Crystal; Space group; Method; Volume of the conventional unit cell (9 atoms) [Å³]
Cs₅AuO₂Te; P4/mmm, tetragonal; PBEsol; 338.9